* simple cubic germanium (Pm-3m, No. 221): r2SCAN volume of the unit cell 19.21 Å³, number of atoms in the cell 1
* Ag4STe (R-3m, No. 166): r2SCAN volume of the unit cell (hexagonal axes) 401.3 Å³, number of formula units Z 3, volume per atom 22.29 Å³
* La2Ir2In (P4/mbm): r2SCAN volume of the unit cell 238.1 Å³, number of formula units Z 2
* sodium lead rhodium hydride NaPbRhH6 (F-43m, No. 216): SCAN volume of the unit cell 400.6 Å³, number of atoms in the cell 36, volume per atom 11.13 Å³